compound & space group & lab value & functional & result \\
\hline
chromium zinc carbide Cr2ZnC & P63/mmc, #194 & - & r²SCAN & shear modulus G 112 GPa; elastic modulus 270 GPa \\
C6H16N2O7P2Zn & P-1, #2 & - & r2SCAN+rVV10 & shear modulus G 15.1 GPa; elastic modulus 38.7 GPa; Poisson's ratio ν 0.28; density 2.10 g/cc; K 25.5 GPa; elastic anisotropy (universal index) 4.2 \\
Y2HfO5 & Pnma & - & r²SCAN & shear modulus G 75.2 GPa; elastic modulus 195 GPa; Poisson's ratio ν 0.30; density 6.61 g/cc; K 160 GPa; elastic anisotropy (universal index) 0.12 \\
EuSe & Pm-3m & EuSe (Fm-3m): bulk modulus = 52 GPa (298 K); EuSe (halite, Fm-3m): density = 6.45 g/cm³ & r2SCAN+rVV10 & shear modulus G 21.4 GPa; elastic modulus 56.7 GPa; Poisson's ratio ν 0.32; density 7.53 g/cc; K 53.9 GPa; elastic anisotropy (universal index) 7.6 \\